DFT results

At the AMSET without the carriers' screening of phonons (r2SCAN's bands fitted to HSE06's, with spin-orbit coupling) level, NbSr$_{2}$Li$_{3}$P$_{4}$ (P$\bar{3}$m1, #164) (temperature: 900, bands: hse06, carriers: holes, doping: 19) shows a S (AMSET, p = 10¹⁹ cm⁻³, T = 900 K) of 436 uV/K, a maximum p-type power factor at 900 K from AMSET of 7.1 μW/(cm K²), a maximum p-type power factor along the best axis at 900 K from AMSET of 7.9 μW/(cm K²), a thermoelectric power factor (PF) anisotropy ratio, best/worst axis, with hole doping optimized for the best axis (AMSET, T = 900 K) of 1.2 and a peak p-type ZT at 900 K with an assumed lattice thermal conductivity of 0.51.
According to AMSET without the carriers' screening of phonons (r2SCAN's bands fitted to HSE06's, with spin-orbit coupling), magnesium zirconate (R3c, #161) has a S (AMSET, p = 10¹⁹ cm⁻³, T = 900 K) of 700 uV/K, an inverse hole lifetime due to polar phonons in the impurity-free crystal at 900 K of 836.0 per ps and a relative contribution of polar optical phonons to hole scattering in the pure crystal at 900 K of 90 %.